crystal	space group	method	plasma frequency ωp [eV]	root-mean-square Fermi velocity [×10⁵ m/s]	ρ0 × λ [×10⁻¹⁶ Ω m²]	smallest principal plasma frequency [eV]	plasma frequency along the direction where it is highest [eV]	best-axis ρλ [×10⁻¹⁶ Ω m²]
Y₂Zn₂Al₃	Cmcm	r²SCAN	3.32	5.18	24.8	2.48	4.33	15.3
YbNi₂Si₂	I4/mmm	r²SCAN	3.93	2.75	10.7	3.62	4.08	9.36
ZrTaAlC	P3̄m1	r²SCAN	3.34	4.56	21.6	2.34	3.74	17.4
Sr₂Ca₃Si₇	P6̄2m	r²SCAN	2.49	4.86	39.9	1.15	4.00	16.1